DFT results

| Compound | Symmetry | Method | Remark | Magnetic moment per formula unit [μB] |
|---|---|---|---|---|
| MgCd2ZnPo4 | I-42m | r²SCAN+rVV10 | - | 0.00 |
| YCrPaO6 | P312, No. 149 | r²SCAN | - | 0.00 |
| inverse spinel Zn2SnO4 | Imma, No. 74 | r²SCAN | - | 0.00 |
| Fe7Pt | Im-3m, No. 229 | r²SCAN | - | 19.77 |
| LaBi2Te2I5 | Pm, No. 6 | r²SCAN | - | 0.00 |
| Cs2CoO3 | Cmcm | r²SCAN | - | 0.00 |
| Y2W2O7 | R3m, No. 160 | r²SCAN | - | 0.00 |
| FeC2N2Se2 | C2/m, No. 12 | HSE | not the ground state | 4.00 |